First-principles data

ZrW$_3$Ge$_2$ in I4mm by HSE06 → computed E$_g$ 0.0 eV
CoC$_6$O$_2$N$_6$H$_8$ in C2/m by r2SCAN+rVV10 → band-gap shift per unit pressure -22.2 meV/GPa, computed hydrostatic deformation potential of the gap (dE_g/dlnV) 0.48 eV, computed change in the smallest direct energy gap per unit volumetric strain 0.45 eV, d ln μ/d ln V of the magnetic moment μ -0.03, B 21.6 GPa